First-principles data

When V₂CuSn in P1̄, no. 2 is calculated with DFT (r2SCAN), the conventional cell volume (Z = 8) is 492.2 Å³.